Computed values

- Ba4Cd3Tl [No. 139]: DFT-r2SCAN reflectance trough wavelength 740 nm, dip reflectance 55 %
- Na3Ba7Pd2 [No. 65]: DFT-r2SCAN number of electrons in occupied 5p states per Ba atom 6.0, centroid of the occupied Ba 5p PDOS (EF = 0) -14.64 eV, number of electrons in occupied 4d states per Pd atom 9.7, centroid of the occupied Pd 4d PDOS (EF = 0) -3.14 eV
- α-CdCrO4: DFT-HSE06 calculated band-gap energy 3.5 eV
- YAuGeS3 [No. 63]: DFT-r2SCAN formation energy relative to the convex hull 128 meV/atom, crystal binding energy relative to isolated atoms 4.41 eV/atom, D_calc 5.51 g/cm^3, heat of formation with spin-orbit effects included -1.023 eV/atom
- Pd(001) deposited on tugarinovite-structured MoO2(010): r2SCAN+rVV10 work of interfacial separation per unit area 1.55 J m-2, work of adhesion (capped at twice the metal surface energy) 1.55 J m-2, angle of contact 105 degrees, interfacial separation 1.56 Å
- SnSSe [C2], neutral Sn-on-Se antisite, 36-atom cell, from the pure elements: DFT-HSE06 (remark: doubtful: it includes the strain energy of another functional's geometry) E_form 1.3 eV
- Ca2HfS4 [No. 65], 300 K: DFT-r2SCAN lattice thermal conductivity 5.7 W/m-K, κ_lat without phonon-isotope scattering 5.8 W/m-K, lattice thermal conductivity at a grain size of 100 nm 4.0 W/m-K, thermal diffusivity due to phonons 3.8 mm²/s, constant-volume heat capacity 1.52 MJ/(m³ K), heat-capacity-weighted mean anharmonic linewidth relative to frequency (%) 1.8
- Sc2TeO6 [P42/mnm], F on O's site, site 4f at 0.29 0.29 0, in the growth that favours it most: r2SCAN with HSE06 band edges charge-state +1 formation energy (EF at the VB maximum) -1.47 eV, charge-state 0 formation energy (EF at the VB maximum) 1.57 eV, charge-state -1 formation energy (EF at the VB maximum) 4.30 eV
- α-O [No. 12], at p = 6 GPa: r2SCAN+D3(BJ) magnetic moment 1.0 Bohr magnetons per atom
- Sc5MgAu4 [No. 123]: DFT-r2SCAN (ρλ)_max (worst transport axis) 17.4 ×10⁻¹⁶ Ω m²
- Ca2Sb2S5 [No. 14]: r2SCAN + spin-orbit coupling intrinsic thermopower at 900 K -276 μV/K
- C7H8MnO7 [No. 154]: r2SCAN+rVV10 m* of holes parallel to the (001) plane 14 mₑ, mh* along c 20 mₑ
- Sr3Au9Ge2 [No. 58]: DFT-r2SCAN electric field gradient Vzz at Ge 4.12 ×10²¹ V/m², EFG asymmetry parameter η at the Ge site 0.18, modulus of the germanium nuclear quadrupole coupling e²Qq/h 19.5 MHz, highest Ge NQR frequency 3.24 MHz
- LiUN2 [I41/amd]: r2SCAN and HSE06 static relative permittivity 27
- NdTiO3 [No. 62]: r2SCAN+U bulk-to-shear modulus ratio 2.68, vl 6.50 km s⁻¹, transverse wave speed cT 3.24 km s⁻¹, mean acoustic wave velocity 3.64 km s⁻¹, θ_Debye 469 K, amorphous limit of the lattice thermal conductivity 1.4 W/m-K
- MgPbSSe [C2/m]: optB88-vdW atomic volume 24 Å³ per atom